## orthorhombic Sb7O6F9 in Aem2, no. 39
r2SCAN results
density: 4.93 g/cm³
energy above competing phases: 57 meV/atom
cohesive energy: 3.90 eV/atom

## hexagonal Ta3As2Se in P-62m, no. 189
r²SCAN+rVV10 results
density: 12.38 g/cm³
cohesive energy: 6.26 eV/atom
states at Fermi level: 0.44 per eV per atom

## monoclinic YCoZn11 in C2/m, no. 12
r2SCAN results
density: 7.49 g/cm³

## amorphous Si0.71Ba0.29O1.71
r²SCAN+rVV10 results
remark: a learned potential made the glass
density: 3.46 g/cm³